Computed values

compound, space group, functional, computed band-gap energy (incl. SOC) [eV]
CeAc4N5, I4, DFT-r2SCAN, 0.00